Calculated properties

TlInSe2(211) on a MgGeAs2(001) substrate
functional: r2SCAN+rVV10
work of separation: 0.684 J/m^2
shortest distance across the interface: 2.44 Å
interface dipole barrier: -0.233 eV

δ-NbN(100) on a Hf5Al3N(10-10) substrate
functional: r2SCAN+rVV10
work of separation: 2.63 J/m^2
shortest distance across the interface: 1.83 Å
ΔΦ (NbN relative to Hf5Al3N): -1.68 eV

K(110) on Ti-ended Ti2AlN(0001) (211 MAX structure)
functional: r2SCAN+rVV10
work of separation: 1.16 J/m^2
work of adhesion (limited to the metal's work of cohesion): 0.265 J/m^2
Young contact angle θ_Y: 0 deg
interfacial spacing d: 3.24 Å

Ag2F(01-11) on a ScPdSb(110) substrate
functional: r2SCAN+rVV10
remark: this method failed a lab check: work of separation
work of separation: 2.36 J/m^2

ZnSe(110) on a Gd2Ti2O7(110) substrate
functional: r2SCAN+rVV10
work of separation: 0.506 J/m^2
shortest distance across the interface: 1.95 Å
interface dipole barrier: 1.27 eV

Pb2OClF(010) on a BiInO3(110) substrate
functional: r2SCAN+rVV10
work of separation: 0.42 J/m^2
shortest distance across the interface: 2.63 Å
interface dipole barrier: 0.71 eV

Pm-3m YPd3(110) on P-4m2 AlInAs2(100) [zincblende (110)]
functional: r2SCAN+rVV10
remark: this method failed a lab check: work of separation
work of separation: 2.37 J/m^2

Mo(110) in contact with TiSi-terminated Mn5Si3-type Ti5Si3(10−11)
functional: r2SCAN+rVV10
work of separation: 3.96 J/m^2
work of adhesion (limited to the metal's work of cohesion): 3.96 J/m^2
Young contact angle θ_Y: 80 deg
interfacial spacing d: 1.76 Å

GaAs(100) on a RbF(100) substrate
functional: r2SCAN+rVV10
work of separation: 0.54 J/m^2
shortest distance across the interface: 2.05 Å
interface dipole barrier: 2.64 eV

NaScO2(0001) on a SrCN2(01-12) substrate
functional: r2SCAN+rVV10
work of separation: 0.77 J/m^2
shortest distance across the interface: 2.32 Å
interface dipole barrier: -2.39 eV

Mg(0001) on a FeNi3(111) substrate
functional: r2SCAN+rVV10
work of separation: 2.74 J/m^2
shortest distance across the interface: 2.47 Å
ΔΦ (Mg relative to FeNi3): -1.25 eV

InP(111)B on a SrF2(111) substrate, coincidence cell 2
functional: r2SCAN+rVV10
work of separation: 0.282 J/m^2
shortest distance across the interface: 3.33 Å
interface dipole barrier: 0.103 eV

GaAs(110) on an In6S7(100) substrate
functional: r2SCAN+rVV10
work of separation: 0.83 J/m^2
shortest distance across the interface: 2.28 Å
interface dipole barrier: -0.35 eV

Pmmn Ag3Sn(001) on R3c LiNbO3(11-20)
functional: r2SCAN+rVV10
remark: this method failed a lab check: work of separation
work of separation: 0.492 J/m^2

Sn(100) in contact with rock salt-type LiF(001)
functional: r2SCAN+rVV10
remark: this method failed a lab check: a work of adhesion's change between two substrates
work of separation: 0.290 J/m^2
work of adhesion (limited to the metal's work of cohesion): 0.285 J/m^2
Young contact angle θ_Y: 121 deg

LaSb(100) on a Cr5B3(112) substrate
functional: r2SCAN+rVV10
work of separation: 2.45 J/m^2
shortest distance across the interface: 2.36 Å
ΔΦ (LaSb relative to Cr5B3): -1.26 eV